First-principles data

NiCo$_{2}$Zr$_{2}$ (Immm, no. 71) was studied in BLYP (remark: doubtful: it includes the strain energy of another functional's geometry), where its energy of formation equals -0.34 eV/atom.

the Cs2PtCl6 (111)/hexagonal MoTe2 (0001) interface was studied in r²SCAN+rVV10, where its work of separation equals 0.272 J/m², its shortest distance across equals 3.87 Å and its interface dipole equals -0.216 eV.

PdIrSb (P2$_{1}$/m, no. 11) was studied in HSE06, where its calculated band gap equals 0.00 eV.

The N$_{\mathrm{S}}$ defect in CuSbS$_{3}$ (R$\bar{3}$, no. 148) (at the chemical potential limit most favorable to the defect) was studied in r²SCAN+rVV10 with HSE06 band edges, where its formation energy with Fermi level at valence band top (charge +1) equals 4.04 eV, its formation energy with Fermi level at valence band top (charge 0) equals 4.03 eV and its formation energy with Fermi level at valence band top (charge -1) equals 4.09 eV.

Within r²SCAN with HSE06's shift, amorphous As$_{26}$Ge$_{27}$S$_{12}$Se$_{35}$ (remark: a learned potential made the glass; this method failed a lab check: Tauc gap, between like materials) is found to have a calculated Tauc gap of 1.34 eV.

Within r²SCAN, PtIrCo$_{6}$ (P$\bar{6}$m2, no. 187) is found to have a nearest neighbours (Co–Co) of 2.48 Å, a nearest neighbours (Co–Ir) of 2.57 Å and a nearest neighbours (Co–Pt) of 2.58 Å.

Within r²SCAN, BaSnAs$_{2}$O$_{8}$ (C2/m, no. 12) is found to have a calculated band gap of 3.67 eV.

TiFeSbO$_{6}$ (P4$_{2}$nm, no. 102) (at 300 kelvin) was studied in r²SCAN+U, where its cubic forces at classical thermal displacements percent of harmonic equals 14, its four phonon percent of heat carrying phonons scattering equals 4 and its tunnelling percent of conductivity equals 4.